First-principles data

CsAgF5 (cesium silver fluoride) (C2/m) / PBEsol / average DOS within approximately ±0.2 eV of the Fermi level: 0.074 states/eV per atom
W-Ni-Ga compound W6NiGa (Pm-3), ε_biax = +1.2% in the (110) plane / r2SCAN / average DOS within approximately ±0.2 eV of the Fermi level: 0.540 states/eV per atom / E(ε) − E(0): 6.287 meV per atom / mean in-plane stress (negative in compression): 5.549 GPa
V3Al (Cmcm) / PBEsol / average DOS within approximately ±0.2 eV of the Fermi level: 0.756 states/eV per atom / energy relative to the P63/mmc phase: -96.17 meV per atom
Al3 Ir1 Sc1 Sn2 Y2 (Amm2) / r2SCAN+D3(BJ) / average DOS within approximately ±0.2 eV of the Fermi level: 0.257 states/eV per atom
Fe-Co-Pt-Ni compound FeCo2Pt3Ni2 (P4mm) / r2SCAN / average DOS within approximately ±0.2 eV of the Fermi level: 0.748 states/eV per atom / spin polarisation in the vicinity of the Fermi level: -61.44 % / largest atomic spin magnetic moment: 3.062 μ_B
Ta-Pd-Zn compound TaPdZn2 (P4/mmm), (110) surface plane, thickness t = 4.1 Å / HSE12 (remark: doubtful: the k-mesh, or the interpolation on it, may be too coarse) / average DOS within approximately ±0.2 eV of the Fermi level: 0.406 states/eV per atom
Co2HfSi2 (cobalt hafnium silicide) (I4/mmm), ε_biax = +1.5% in the (100) plane / PBEsol / average DOS within approximately ±0.2 eV of the Fermi level: 0.496 states/eV per atom / Drude plasma energy ħω_p averaged over directions: 4.464 eV / ρ0λ averaged over transport directions: 12.25 10⁻¹⁶ Ω m² / E(ε) − E(0): 6.256 meV per atom / mean in-plane stress (negative in compression): 5.131 GPa
Fe6AlGe (iron aluminum germanide) (P4/mmm) / HSE06 / average DOS within approximately ±0.2 eV of the Fermi level: 0.379 states/eV per atom / spin polarisation in the vicinity of the Fermi level: -32.42 % / largest atomic spin magnetic moment: 3.024 μ_B